intermetallic CoRh (space group P4/mmm) was studied in r2SCAN, where its volume of the unit cell equals 25.48 Å³ and its number of atoms in the cell equals 2.

calcite-type BO3Sc (space group R-3c) was studied in PBEsol, where its volume of the conventional unit cell (hexagonal axes) equals 299.3 Å³, its number of formula units Z equals 6 and its volume per atom equals 9.975 Å³.